Simulation summary

Within r2SCAN with HSE06 band edges, V_{N} in orthorhombic magnesium germanium nitride (4a site at (0.1, 0.14, 0.41)) is found to have an acceptor level (0/−) above Ev of 3.34 eV and an acceptor level (0/−) below Ec of 0.80 eV.
Cᵢ in molybdenite (molybdenum disulfide) (space group No. 194) was studied in DFT-HSE06, where its acceptor level (0/−) above Ev equals 0.81 eV, its acceptor level (0/−) below Ec equals 0.64 eV, its double acceptor level (−/2−) above Ev equals 1.23 eV and its double acceptor level (−/2−) below Ec equals 0.22 eV.
Fe_{Cu} in Ca1 Cu2 O4 (space group No. 88) was studied in r2SCAN with HSE06 band edges, where its donor level (+/0) above Ev equals 1.62 eV.
Interstitial H in Li8N2Te (space group I41md) was studied in r2SCAN with HSE06 band edges (remark: further charges may be stable), where its transition level (+/−) above Ev equals 2.36 eV and its transition level (+/−) below Ec equals 1.03 eV.
Mg on In's site in InGa3O6 (space group P-1) was studied in r2SCAN with HSE06 band edges (remark: further charges may be stable), where its acceptor level (0/−) above Ev equals 1.36 eV and its acceptor level (0/−) below Ec equals 2.40 eV.
Within DFT-HSE06, V_{In} in Ga1 In1 S3 (space group No. 36) (remark: further charges may be stable) is found to have a transition level (3+/+) above Ev of 0.34 eV, a transition level (3+/+) below Ec of 2.43 eV, a transition level (+/−) above Ev of 1.43 eV, a transition level (+/−) below Ec of 1.34 eV, a transition level (−/3−) above Ev of 1.87 eV and a transition level (−/3−) below Ec of 0.90 eV.
Fe_{Ti} in Ba4 N4 Ti1 (space group No. 2) was studied in r2SCAN with HSE06 band edges (remark: further charges may be stable), where its double donor level (2+/+) above Ev equals 0.93 eV, its double donor level (2+/+) below Ec equals 0.74 eV, its donor level (+/0) above Ev equals 1.12 eV, its donor level (+/0) below Ec equals 0.55 eV, its acceptor level (0/−) above Ev equals 1.12 eV and its acceptor level (0/−) below Ec equals 0.55 eV.
Li_{Sr} in Ga3 O14 Sb1 Si2 Sr3 (space group No. 150) was studied in DFT-HSE06 (remark: further charges may be stable), where its acceptor level (0/−) above Ev equals 1.15 eV and its acceptor level (0/−) below Ec equals 4.36 eV.
Be_{Al} in non-crystalline AlHfO (atomic ratio Al:Hf:O = 25:12.5:62.5) (mean across sites) was studied in DFT-HSE06 (remark: this method failed its lab check; a learned potential made the glass), where its acceptor level (0/−) above Ev equals 1.00 eV and its acceptor level (0/−) below Ec equals 4.73 eV.
Sᵢ in Ag1 P1 S4 Zn1 (space group No. 33) was studied in DD-RSH-CAM, where its transition level (0/2−) above Ev equals 3.08 eV and its transition level (0/2−) below Ec equals 0.84 eV.
Within r2SCAN with HSE06 band edges, Cr_{Ga} in Ba1 Ga2 O8 Si2 (space group No. 15) (8f lattice site located at 0.13, 0.43, 0.89) is found to have a double donor level (2+/+) above Ev of 1.08 eV, a double donor level (2+/+) below Ec of 4.92 eV, a donor level (+/0) above Ev of 3.32 eV and a donor level (+/0) below Ec of 2.68 eV.
Within DFT-HSE06, V_{Mg} in wurtzite-derived Mg₂PN₃ (remark: further charges may be stable) is found to have a double acceptor level (−/2−) above Ev of 1.18 eV and a double acceptor level (−/2−) below Ec of 3.88 eV.